Simulation summary

| crystal | theory | remark | result |
|---|---|---|---|
| HfMo2 (100)/Bi2SiO5 (100) | r2SCAN+rVV10 | this method failed a lab check: work of separation | W_sep 4.25 J m-2 |
| Ni (100)/ZrW2 (100) | r2SCAN+rVV10 | - | W_sep 5.03 J m-2; shortest interatomic distance across the interface 2.37 angstrom; Φ(Ni) − Φ(ZrW2) 0.914 eV |
| Ag (111) on top of Mo2N (100) | r2SCAN+rVV10 | - | W_sep 2.27 J m-2; min(W_sep, 2γ_metal) 2.27 J m-2; contact angle (CA) 33.3 °; metal–substrate distance 2.46 angstrom |
| Sn (100) on top of Sn-terminated SrSnO3 (010) | r2SCAN+rVV10 | this method failed a lab check: a work of adhesion's change between two substrates | W_sep 1.03 J m-2; min(W_sep, 2γ_metal) 1.03 J m-2; contact angle (CA) 42 ° |
| Si (110)/AlSb (110) | r2SCAN+rVV10 | - | W_sep 1.71 J m-2; shortest interatomic distance across the interface 2.40 angstrom; interface dipole 0.44 eV |
| V2B3 (010)/MgO (100), coincidence cell 2 | r2SCAN+rVV10 | this method failed a lab check: work of separation | W_sep 0.828 J m-2 |
| MoO3 (100)/c-BN (110) | r2SCAN+rVV10 | - | W_sep 0.530 J m-2; shortest interatomic distance across the interface 1.56 angstrom; interface dipole -0.224 eV |
| rhombohedral MoS2 (0001)/Si3Ge (112) [diamond structure (110)] | r2SCAN+rVV10 | - | W_sep 0.29 J m-2; shortest interatomic distance across the interface 3.15 angstrom; interface dipole 0.18 eV |